DFT results

Task: estimate the r2SCAN+rVV10 with HSE06 band edges result for a Ni-for-Sn substitution in CdSnSbP (space group Cc, monoclinic) (under the most favorable growth conditions for the defect).
Answer: formation energy E_f of the defect with charge 0 for a Fermi level at the top of the valence band 1.99 eV, formation energy E_f of the defect with charge -1 for a Fermi level at the top of the valence band 2.27 eV, formation energy E_f of the defect with charge -2 for a Fermi level at the top of the valence band 2.87 eV and formation energy E_f of the defect with charge -3 for a Fermi level at the top of the valence band 4.09 eV